We ran HSE06 on the Zn_Al defect in Zr3Ta2AlC2 (zirconium tantalum aluminum carbide) (No. 156) (1-in-4 replacement) and found that its density of states within about 0.4 eV of the Fermi level is 0.502 states/eV per atom.

When Pd3IrTe8 (palladium iridium telluride) (No. 12) is calculated with r2SCAN+rVV10, the reflectance (450 nm) is 62 %, the reflectance (550 nm) is 66 %, the reflectance (633 nm) is 67 % and the reflectance (650 nm) is 67 %.

When C3H10NI (No. 11) is calculated with r2SCAN+rVV10, the mean Bader charge (C) is 0.23 e, the mean Bader charge (H) is 0.11 e, the mean Bader charge (N) is -1.09 e and the mean Bader charge (I) is -0.71 e.

We ran PET-MAD-S 1.6 (machine-learned potential) on Ag2Ga2STe3 (C2) and found that its shear modulus (Hill average) is 15.45 GPa, its Young's modulus (Hill average) is 41.62 GPa, its Poisson's ratio (Hill average) is 0.347, its longitudinal speed of sound in a polycrystal is 3.407 km/s, its transverse speed of sound in a polycrystal is 1.650 km/s and its elastic Debye temperature is 181.4 K.